Calculated properties

Sr2TeBrCl in C2/m was studied in r²SCAN+rVV10, where its energy above hull (E_hull) equals 122 meV/atom, its cohesive energy equals 4.16 eV per atom, its crystallographic density D_x equals 3.66 g/cm³ and its ΔE_f with SOC equals -2.317 eV per atom.
Within r2SCAN, Pt5Mg4Y in No. 123 is found to have a heat of formation of -0.9 eV per atom.